First-principles data

Formula	Space group	System	Functional	Cl adsorption energy (RPBE) [eV]
Zr2CoP	P21/m	(012) surface, slab: large	RPBE	-2.11